Q: What does r²SCAN give for CaNiIn4 intermetallic (Cmcm, no. 63)?
A: The 300 K resistivity of 8-nm-wide square nanowires from r2SCAN, corrected for spin-orbit interaction where applicable is 23.3 μΩ-cm, the electron Drude lifetime τ_D at T = 300 K from r2SCAN, with spin–orbit correction if any is 13.5 fs, the ρ_ph(77 K) from Ziman's formula (r2SCAN, with any SOC correction) is 2.79 μΩ-cm, the Drude plasma frequency from r2SCAN, SOC-corrected where applicable is 5.10 eV, the phonon-limited TCR at 300 K (r2SCAN, including any SOC correction) is 0.347 % per K and the ρ_max/ρ_min over crystal directions is 2.21.